DFT results

Crystal & Functional & Unit-cell volume [Å³] & Number of formula units Z & Volume per atom [Å³] \\
\hline
cubic aluminum antimonide & GGA-PBEsol & 233.4 & 4 & 29.18 \\